Calculated properties

According to r²SCAN with HSE06 band edges, the point defect Hf_Pr in Pr2(HPO3)3·H2O (P2_1/c) (4e site (0.09, 0.21, 0.46), in equilibrium with the decomposition products of the host) has a ΔEf(q = +1) with the Fermi energy at the VBM of -2.54 eV, a ΔEf(q = 0) with the Fermi energy at the VBM of 3.27 eV, a ΔEf(q = -1) with the Fermi energy at the VBM of 7.71 eV, a ΔEf(q = -2) with the Fermi energy at the VBM of 14.39 eV and a ΔEf(q = -3) with the Fermi energy at the VBM of 20.12 eV.
According to r2SCAN, Cu6Zn3Ga2 (C2/m) has a Re εr at 633 nm wavelength of -14 and an imaginary part of the dielectric function at 633 nm of 20.
At the r²SCAN+SOC level, ZnIn2SnAs4 (I-42m) (remark: The undoped crystal's own electrons and holes change the coefficient by 10 μV/K or more up to 10¹⁸ per cm³ at 300 K, up to 10¹⁹ at 600 K and up to 10¹⁹ at 900 K, and the second set's often at heavier doping and lower temperature too. Those values, of which some even have their sign reversed, hang on the gap, and on giving electrons and holes the same relaxation time. r2SCAN usually makes a gap too narrow. HSE06 gives these bands a gap of 0.49 eV) shows a σ/τ at zero doping and T = 300 K of 0.063 ×10¹⁸ per Ω m s, a σ/τ at zero doping and T = 600 K of 0.48 ×10¹⁸ per Ω m s and a σ/τ at zero doping and T = 900 K of 1.2 ×10¹⁸ per Ω m s.
According to r2SCAN, Ca5Rh2 (C2/c) has a bulk modulus B of 37 GPa.
At the r²SCAN and r²SCAN+rVV10 level, Sn3S4 (C2/m) shows an ion-clamped dielectric constant of 13.1, a lattice contribution to the permittivity ε_latt of 23.6, a real part of the refractive index of 3.63, a refractive index anisotropy (Δn) of 0.242, a sub-bandgap reflectance of 0.322 and an electronic polarisability of 32.4 Å³ per formula unit.
According to PBEsol+SOC, HfRh3Zn2 (P-3m1) has a temperature coefficient of resistivity at room temperature of 0.36 % per K, a ρ(77 K) of 1.8 μΩ-cm, a 300 K resistivity of a 8 nm line along the most conductive of the three axes of 29 μΩ-cm, a current-weighted electron mean free path at room temperature of 18 nm, a Drude relaxation time at room temperature of 30 fs and an electronic thermal conductivity from the Wiedemann–Franz law at room temperature of 66 W/mK.
At the r2SCAN level, the (103) surface of NbV3Mn6 (P4/mmm) shows a surface energy σ of 2.15 J m⁻².
According to r2SCAN, Ge5Mn6SbZr (P-6m2) has an absolute local spin moment on Mn including SOC of 2.59 Bohr magnetons.
At the r2SCAN level, Ba2In2Pd3PtTl2 (C2) shows a total magnetic moment per atom of 0.00 μB/atom.
According to PBEsol, TaTi4W5 (P4/mmm) has a lowest optical-branch frequency at the BZ center (negative for an imaginary mode) of 35.70 cm-1.
According to r2SCAN, H5K3Ni (P4/mbm) has a ⟨V_Bader⟩(K) of 21.8 Å3, a ⟨V_Bader⟩(Ni) of 20.0 Å3 and a ⟨V_Bader⟩(H) of 12.4 Å3.
According to r²SCAN+U shifted to the HSE06 gap, manganese(II) titanate (Cmcm) has an index of refraction along a at a wavelength of 589 nm of 1.86, a refractive index along the b axis at 589 nm of 2.03 and a refractive index n in the crystallographic c direction at λ = 589 nm of 1.88. Experimentally, MnTiO3 (pyrophanite, R-3) has a refractive index of 2.441 (at 671 nm, in the basal plane) and a refractive index of 2.21 (single crystal, at 589 nm, along c, natural mineral).
At the r2SCAN level, AgNi6Sb (P-6m2) (keeping the Ni6InSb lattice) shows a lowest optical-branch frequency at the BZ center (negative for an imaginary mode) of 87.98 cm-1.
At the r2SCAN level, Ti2WC3 (C2/m) shows a bare conduction-electron plasma energy Ep of 4.79 eV, a minimum principal-axis bare plasma energy ħω_p,min of 4.46 eV, an energy of the lowest plasmon mode of 23.85 eV, a total solar absorptance of an opaque surface of 45 %, a luminous transmittance of a 10 nm thick film of 39 % and a hyperbolic window width of 0.00 eV.
According to PET-OMat-S (machine-learned potential), Ge2InNbO8 (I-4m2) has a mean atomic volume of 11.9 Å^3/atom.
At the r2SCAN level, InMg2NbO6 (R3) shows an EFG Vzz (In) of 7.03 ×10²¹ V/m², an electric field gradient asymmetry η at the indium nucleus of 0.00, an absolute value of eQV_zz/h at the indium nucleus of 131 MHz, a highest NQR transition frequency for In of 21.9 MHz, an EFG Vzz (Nb) of 4.24 ×10²¹ V/m² and an electric field gradient asymmetry η at the niobium nucleus of 0.00.